Calculated properties

At the PBEsol+DMFT level, monoclinic WMoVSe$_{6}$ (#8) shows a γ$_{el}$ of 21.150 mJ/(mol K²). According to PBEsol+DMFT, the (110) face of cubic VMn$_{2}$As (#225) (film 8.0 angstroms in thickness) has a γ$_{el}$ of 21.916 mJ/(mol K²). According to PBEsol+DMFT, a (010) film of CrPt$_{5}$ (≈12 Å thick, Pt → Ir substitution at the outermost Pt sites) has a γ$_{el}$ of 38.544 mJ/(mol K²). According to PET-MAD, harmonic, on a structure that the potential relaxed and DFT didn't, orthorhombic YSi$_{2}$N$_{3}$ (#52) has a MLIP ratio of the top to the bottom of the first phonon gap (1 if gapless) of 1.09, a zero-point vibrational energy (ZPVE) from a machine-learning interatomic potential of 86.1 meV per atom and a vibrational entropy at 298 K from a machine-learning potential of 94.2 J/(mol K). According to r2SCAN, tetragonal Sr$_{2}$Ni$_{4}$Ga$_{3}$Ge (#115) has an energy above hull (E$_{hull}$) of 81 meV per atom, a crystal binding energy relative to isolated atoms of 3.86 eV per atom, a total density of states (TDOS) at E$_{F}$ of 0.58 per eV per atom, an unrenormalised electronic heat capacity coefficient of 13.6 mJ/(mol K²) and a density of 6.56 g/cm3. At the r2SCAN level, tetragonal ordered BaGa$_{3.5}$Al$_{0.5}$ (#115) shows an energy above hull (E$_{hull}$) of 4 meV per atom, a crystal binding energy relative to isolated atoms of 3.24 eV per atom, a total density of states (TDOS) at E$_{F}$ of 0.23 per eV per atom, an unrenormalised electronic heat capacity coefficient of 2.70 mJ/(mol K²) and a density of 5.86 g/cm3. According to r2SCAN, cubic Mg$_{6}$TiO$_{8}$ (#225) has a lattice vibrational entropy at 50 K of 3 J/(mol K), a lattice vibrational entropy at 100 K of 26 J/(mol K), a lattice vibrational entropy at 200 K of 117 J/(mol K), a lattice vibrational entropy at 298 K of 213 J/(mol K), a lattice vibrational entropy at 600 K of 434 J/(mol K) and a lattice vibrational entropy at 1000 K of 615 J/(mol K). When MoB (phase not stated) is measured, the Sommerfeld coefficient is 2.32 mJ/(mol K²). At the PBEsol+DMFT level, monoclinic MoB (#11) shows a γ$_{el}$ of 2.306 mJ/(mol K²).